Simulation summary

Formula & Space group & Theory & Result & measured \\
\hline
orthorhombic strontium palladium arsenide Sr$_{3}$Pd$_{4}$As$_{4}$ & Pmmm, orthorhombic & r2SCAN+rVV10 & G-modulus 39 GPa; Young's modulus (Y) 101 GPa & - \\
Bi6SnSe10 & R-3m & r2SCAN+rVV10 & G-modulus 21.4 GPa; Young's modulus (Y) 53.3 GPa; lateral contraction ratio ν 0.25; density ρ 7.34 g/cc; hydrostatic bulk modulus 32.5 GPa; universal anisotropy factor A$_{U}$ 1.5 & - \\
cubic magnesium phosphide & Ia$\bar{3}$, cubic & DFT-r2SCAN & G-modulus 35.6 GPa; Young's modulus (Y) 89.6 GPa; lateral contraction ratio ν 0.26; density ρ 2.07 g/cc; hydrostatic bulk modulus 61.7 GPa; universal anisotropy factor A$_{U}$ 0.26 & density = 2.055 g/cm³ \\
rhombohedral lutetium scandium nitride LuScN$_{2}$ & R$\bar{3}$m, rhombohedral & DFT-r2SCAN & G-modulus 158 GPa; Young's modulus (Y) 375 GPa & - \\
triclinic C$_{24}$H$_{22}$N$_{4}$O$_{6}$ & P$\bar{1}$, triclinic & r2SCAN+rVV10 & G-modulus 7.3 GPa; Young's modulus (Y) 19.1 GPa; lateral contraction ratio ν 0.31; density ρ 1.53 g/cc; hydrostatic bulk modulus 12.8 GPa; universal anisotropy factor A$_{U}$ 6.0 & - \\
triclinic lutetium vanadium oxide LuV$_{2}$O$_{6}$ & P$\bar{1}$, triclinic & r2SCAN+U & G-modulus 68 GPa; Young's modulus (Y) 168 GPa & - \\
Al5Se8 & F-43m & r2SCAN+rVV10 & G-modulus 15 GPa; Young's modulus (Y) 41 GPa & - \\
hexagonal Mn-Pd compound MnPd$_{5}$ & P$\bar{6}$2m, hexagonal & DFT-r2SCAN & G-modulus 51.5 GPa; Young's modulus (Y) 140 GPa; lateral contraction ratio ν 0.36; density ρ 10.9 g/cc; hydrostatic bulk modulus 168 GPa; universal anisotropy factor A$_{U}$ 0.16 & - \\
chalcopyrite zinc silicon phosphide & - & r2SCAN+rVV10 & G-modulus 60 GPa; Young's modulus (Y) 149 GPa & - \\
Ba15LaCu8O24 & C2 & r2SCAN+U & G-modulus 40 GPa; Young's modulus (Y) 104 GPa & - \\
tetragonal Rh-Ta-Ga compound Rh$_{2}$TaGa & I4/mmm, tetragonal & DFT-r2SCAN & G-modulus 83.8 GPa; Young's modulus (Y) 226 GPa; lateral contraction ratio ν 0.35; density ρ 12.9 g/cc; hydrostatic bulk modulus 242 GPa; universal anisotropy factor A$_{U}$ 1.3 & - \\
tetragonal strontium copper oxide Sr$_{3}$Cu$_{2}$O$_{6}$ & I4/mmm, tetragonal & DFT-r2SCAN & G-modulus 61.1 GPa; Young's modulus (Y) 156 GPa; lateral contraction ratio ν 0.28; density ρ 5.50 g/cc; hydrostatic bulk modulus 117 GPa; universal anisotropy factor A$_{U}$ 0.26 & - \\
Ag3HfS4 & P-43m & r2SCAN+rVV10 & G-modulus 8.3 GPa; Young's modulus (Y) 22.5 GPa; lateral contraction ratio ν 0.36; density ρ 4.74 g/cc; hydrostatic bulk modulus 26.6 GPa; universal anisotropy factor A$_{U}$ 5.0 & - \\
C6H18I6N2Pb & P21/c & r2SCAN+rVV10 & G-modulus 5.4 GPa; Young's modulus (Y) 14.3 GPa; lateral contraction ratio ν 0.33; density ρ 3.46 g/cc; hydrostatic bulk modulus 13.8 GPa; universal anisotropy factor A$_{U}$ 1.3 & - \\
orthorhombic Mn$_{2}$SiB$_{2}$ & Cmmm, orthorhombic & DFT-r2SCAN & G-modulus 128 GPa; Young's modulus (Y) 310 GPa & - \\
tetragonal Sc$_{4}$SiSe$_{3}$ & I4/mmm, tetragonal & DFT-r2SCAN & G-modulus 55.9 GPa; Young's modulus (Y) 138 GPa; lateral contraction ratio ν 0.23; density ρ 4.52 g/cc; hydrostatic bulk modulus 84.7 GPa; universal anisotropy factor A$_{U}$ 0.54 & - \\
Cu2Ge & P4/nmm & DFT-r2SCAN & G-modulus 27.7 GPa; Young's modulus (Y) 77.2 GPa; lateral contraction ratio ν 0.39; density ρ 8.15 g/cc; hydrostatic bulk modulus 121 GPa; universal anisotropy factor A$_{U}$ 1.7 & - \\
tetragonal praseodymium nickel arsenide PrNi$_{2}$As$_{2}$ & P4/nmm, tetragonal & DFT-r2SCAN & G-modulus 59 GPa; Young's modulus (Y) 154 GPa & - \\
Ti3Cu2In3 & P-62m & DFT-r2SCAN & G-modulus 64.9 GPa; Young's modulus (Y) 163 GPa; lateral contraction ratio ν 0.26; density ρ 7.41 g/cc; hydrostatic bulk modulus 111 GPa; universal anisotropy factor A$_{U}$ 0.33 & - \\
Ba3Zn2Si4 & C2/m & DFT-r2SCAN & G-modulus 41.6 GPa; Young's modulus (Y) 99.1 GPa; lateral contraction ratio ν 0.19; density ρ 4.61 g/cc; hydrostatic bulk modulus 53.1 GPa; universal anisotropy factor A$_{U}$ 0.09 & - \\
hexagonal Mo-Mn-Fe compound Mo$_{2}$Mn$_{3}$Fe & P6$_{3}$/mmc, hexagonal & DFT-r2SCAN & G-modulus 108 GPa; Young's modulus (Y) 264 GPa; lateral contraction ratio ν 0.23; density ρ 8.86 g/cc; hydrostatic bulk modulus 160 GPa; universal anisotropy factor A$_{U}$ 0.04 & - \\
monoclinic manganese zirconium telluride MnZr$_{4}$Te$_{8}$ & C2/m, monoclinic & r2SCAN+rVV10 & G-modulus 29.9 GPa; Young's modulus (Y) 72.6 GPa; lateral contraction ratio ν 0.21; density ρ 6.45 g/cc; hydrostatic bulk modulus 41.7 GPa; universal anisotropy factor A$_{U}$ 0.32 & - \\
Ru2AsP3 & Pm & DFT-r2SCAN & G-modulus 142 GPa; Young's modulus (Y) 341 GPa; lateral contraction ratio ν 0.20; density ρ 6.76 g/cc; hydrostatic bulk modulus 186 GPa; universal anisotropy factor A$_{U}$ 0.45 & - \\
tetragonal calcium lanthanum bismuth nitride CaLa$_{2}$BiN & P4/mmm, tetragonal & r2SCAN+rVV10 & G-modulus 39.8 GPa; Young's modulus (Y) 101 GPa; lateral contraction ratio ν 0.26; density ρ 7.04 g/cc; hydrostatic bulk modulus 70.8 GPa; universal anisotropy factor A$_{U}$ 0.29 & - \\
La2TiN3 & Immm & DFT-r2SCAN & G-modulus 85 GPa; Young's modulus (Y) 213 GPa & - \\
orthorhombic cesium lithium gallium oxide Cs$_{2}$Li$_{3}$GaO$_{4}$ & Ibam, orthorhombic & DFT-r2SCAN & G-modulus 27.9 GPa; Young's modulus (Y) 70.8 GPa; lateral contraction ratio ν 0.27; density ρ 4.70 g/cc; hydrostatic bulk modulus 50.6 GPa; universal anisotropy factor A$_{U}$ 2.3 & - \\
orthorhombic ZnAlON & Pmc2$_{1}$, orthorhombic & DFT-r2SCAN & G-modulus 72.6 GPa; Young's modulus (Y) 190 GPa; lateral contraction ratio ν 0.31; density ρ 4.58 g/cc; hydrostatic bulk modulus 162 GPa; universal anisotropy factor A$_{U}$ 0.31 & - \\
rhombohedral vanadium chromium germanide V$_{3}$Cr$_{3}$Ge$_{2}$ & R32, rhombohedral & DFT-r2SCAN & G-modulus 125 GPa; Young's modulus (Y) 276 GPa; lateral contraction ratio ν 0.10; density ρ 7.51 g/cc; hydrostatic bulk modulus 115 GPa; universal anisotropy factor A$_{U}$ 0.10 & - \\
ScHfPt6 & R-3m & DFT-r2SCAN & G-modulus 95 GPa; Young's modulus (Y) 251 GPa & - \\
Ba2ZrF8 & Pnma & DFT-r2SCAN & G-modulus 27 GPa; Young's modulus (Y) 71 GPa & - \\
tetragonal barium neodymium chromium oxide BaNd$_{2}$Cr$_{2}$O$_{7}$ & I4/mmm, tetragonal & DFT-r2SCAN & G-modulus 101 GPa; Young's modulus (Y) 252 GPa & - \\
VNi9Ga2 & P4/mmm & DFT-r2SCAN & G-modulus 99.5 GPa; Young's modulus (Y) 259 GPa; lateral contraction ratio ν 0.30; density ρ 9.07 g/cc; hydrostatic bulk modulus 216 GPa; universal anisotropy factor A$_{U}$ 0.83 & - \\